r2SCAN with HSE06 band edges predicts that Mg vacancy in Mg2GeSiN4 (Pmn21) has a luminescence band width at 300 K for capture of an electron by the defect with charge -1 of 0.53 eV.
r2SCAN+rVV10 with HSE06 band edges predicts that the Ga vacancy in monoclinic BrGaPo (P2_1/c) has a luminescence band width at 300 K for capture of an electron by the defect with charge 0 of 0.27 eV.
r2SCAN with HSE06 band edges predicts that a N-for-O substitution in scheelite NbO4Y (remark: further charges may be stable) has a luminescence band width at 300 K for capture of an electron by the defect with charge 0 of 0.70 eV.
r2SCAN with HSE06 band edges predicts that a Si-for-As substitution in monoclinic As2O9Zn4 (P2_1/c) (reduced coordinates (0.0, 0.52, 0.21), position 4e) (remark: further charges may be stable) has a luminescence band width at 300 K for capture of an electron by the defect with charge 0 of 0.72 eV.
r2SCAN with HSE06 band edges gives a Sn-for-Bi substitution in monoclinic BiO9Sb3 (P2_1/m) a full width at half maximum of the emission band at 300 K for hole capture at charge -1 of 0.55 eV.
r2SCAN with HSE06 band edges predicts that a Mn-for-W substitution in monoclinic N3WY (P2_1/m) (remark: further charges may be stable) has a luminescence band width at 300 K for capture of an electron by the defect with charge 0 of 0.56 eV.